First-principles data

With r2SCAN+rVV10 and HSE06, we obtain for Fe4Ba5S11 (#31) a highest polar longitudinal frequency of 416 cm-1.
With PBEsol+U, we obtain for double perovskite IrMgGd2O6 a highest polar longitudinal frequency of 651 cm-1.
Calculations on ZnLaPO (#129) with r²SCAN yield a highest polar longitudinal frequency of 547 cm-1.
With r2SCAN+rVV10 and HSE06, we obtain for TcK2I6 (#14) a highest polar longitudinal frequency of 205 cm-1.
Calculations on MgCu2GeTe4 (#121) with r2SCAN and r2SCAN+rVV10 yield a highest polar longitudinal frequency of 274 cm-1.
With r2SCAN and r2SCAN+rVV10, we obtain for C16H16CdN6O8 (P-1) a highest polar longitudinal frequency of 3195 cm-1.
Calculations on Sn2Ni2NbSc (#160) with r²SCAN yield a highest polar longitudinal frequency of 280 cm-1.
Calculations on FeRbSe2 (#15) with r2SCAN+rVV10 and HSE06 yield a highest polar longitudinal frequency of 301 cm-1.
Calculations on ScBiSe3 (#11) with r2SCAN and r2SCAN+rVV10 yield a highest polar longitudinal frequency of 295 cm-1.
With r2SCAN and HSE06, we obtain for EuAl2S4 (Cccm) a highest polar longitudinal frequency of 517 cm-1.
Calculations on Rb2Li14Pb3O14 (Immm) with r²SCAN yield a highest polar longitudinal frequency of 699 cm-1.
Calculations on SnInCo3S2 (#166) with r²SCAN yield a highest polar longitudinal frequency of 407 cm-1.